Simulation summary

rVV10 predicts that a 2D form of Pb1 S2 Sn1 (P2_1/c) (1L) has a cleavage energy Ecl of 0.56 J/m^2.